{"compound": "SiTeS4", "space_group": "P2/m", "method": "PET-MAD-S 1.6+D3(BJ) (machine-learned potential)", "bulk modulus [GPa]": 36}